Computed values

Calculations on RbS$_4$Se (P$\bar{1}$) with r2SCAN+rVV10 yield a volume of the unit cell of 334.9 Å³ and a number of atoms in the cell of 12.
Calculations on lambda-BLaO$_3$ with r²SCAN yield a volume of the unit cell of 248.0 Å³ and a number of atoms in the cell of 20.
Calculations on AlO$_4$Sb (P3$_1$21) with r²SCAN yield a volume of the unit cell (18 atoms) of 275.2 Å³ and a volume per atom of 15.29 Å³.
With PET-OMAD-S (machine-learned potential), we obtain for LiI (P63/mmc) a volume of the unit cell (Z = 2) of 102.0 Å³.
Calculations on C$_8$Hf$_3$Si$_5$ (P$\bar{4}$) with PET-OMAD-S (machine-learned potential) yield a volume of the unit cell of 195.7 Å³, a number of atoms in the cell of 16 and a volume per atom of 12.23 Å³.
With GGA-PBEsol, we obtain for GaB3As4 (P-43m) a volume of the unit cell of 125.8 Å³, a number of formula units Z of 1 and a volume per atom of 15.72 Å³.
Calculations on Rb$_2$ThS$_3$ (rubidium thorium sulfide) (C2/m) with r2SCAN+rVV10 yield a volume of the unit cell (24 atoms) of 742.3 Å³ and a volume per atom of 30.93 Å³.
With r²SCAN, we obtain for La$_2$CrAlO$_6$ (lanthanum chromium aluminum oxide) (P4/mmm) (remark: not the ground state) a volume of the unit cell of 112.5 Å³, a number of atoms in the cell of 10 and a volume per atom of 11.25 Å³.
Calculations on CdV$_2$O$_6$ (cadmium vanadium oxide) (Amm2) with r2SCAN+D3(BJ)-ATM yield a volume of the unit cell of 304.1 Å³ and a number of formula units Z of 2.
Calculations on B$_8$Cu$_{16}$Ga$_6$S$_{32}$ZnZr (C2) with r2SCANh yield a volume of the unit cell of 2102 Å³ and a number of atoms in the cell of 128.
With r²SCAN, we obtain for Pd$_3$Ge (palladium germanide) (Pnma) a volume of the unit cell (16 atoms) of 242.4 Å³.
With GGA-PBEsol, we obtain for As$_2$In$_3$Sb (Cmc2$_1$) a volume of the unit cell of 724.8 Å³, a number of atoms in the cell of 24 and a volume per atom of 30.20 Å³.